Computed values

## cadmium tin nitride (I-42d, No. 122), on the lattice of CdGeN2
r2SCAN results
⟨d<sub>NN</sub>⟩: 2.010 Å
⟨d⟩ from the Sn site to its 4 NNs: 1.971 Å

## Y3Ag2In (P4/mmm), (101) surface, 6.8 Å film
r2SCAN results
⟨d<sub>NN</sub>⟩: 3.028 Å
geometric slab thickness excluding atomic radii: 5.382 Å
shortest interatomic distance d<sub>min</sub>: 2.964 Å

## Bi<sub>2</sub>CaIn<sub>3</sub>(001) surface (C2/c, No. 15), 4.5 Å film
PBEsol results
⟨d<sub>NN</sub>⟩: 3.068 Å
geometric slab thickness excluding atomic radii: 3.199 Å
shortest interatomic distance d<sub>min</sub>: 3.043 Å

## La<sub>2</sub>O<sub>5</sub>Te<sub>2</sub>Zr<sub>2</sub>(101) surface (I4/mmm, No. 139), 8.1 Å film
HSE06 results
⟨d<sub>NN</sub>⟩: 2.268 Å
geometric slab thickness excluding atomic radii: 7.426 Å
shortest interatomic distance d<sub>min</sub>: 1.916 Å

## HgSe<sub>4</sub>Zn<sub>3</sub>(11-20) surface (P3m1, No. 156), 4.1 Å film
HSE06 results
⟨d<sub>NN</sub>⟩: 2.408 Å
geometric slab thickness excluding atomic radii: 2.768 Å
shortest interatomic distance d<sub>min</sub>: 2.381 Å

## Be<sub>2</sub>S<sub>4</sub>SeZn<sub>3</sub> (I-4m2, No. 119), +1.2% shear strain between [100] and [001]
r2SCAN results
⟨d<sub>NN</sub>⟩: 2.243 Å
shortest Be–neighbor distance in the first coordination shell: 2.155 Å
distance from Be to its farthest first-shell neighbor: 2.253 Å

## GePb<sub>2</sub>Si<sub>5</sub> (P3m1, No. 156), on the lattice of Sn2GeSi5
r2SCAN results
⟨d<sub>NN</sub>⟩: 2.446 Å
⟨d⟩ from the Pb site to its 4 NNs: 2.576 Å

## Pt<sub>2</sub>SSe<sub>2</sub>Te (P2<sub>1</sub>, No. 4), isolated sheet, 1 layer
r2SCAN+rVV10 results
⟨d<sub>NN</sub>⟩: 2.378 Å
vertical distance between the top and bottom atoms: 1.829 Å
unit cell dimension a: 5.647 Å
unit-cell parameter b: 5.845 Å

## monoclinic Sr2CPNIBr (Pm), with the lattice vectors of Ba2CPNIBr
r2SCAN results
⟨d<sub>NN</sub>⟩: 2.395 Å
Sr-site bond distance averaged over the first neighbor shell: 3.292 Å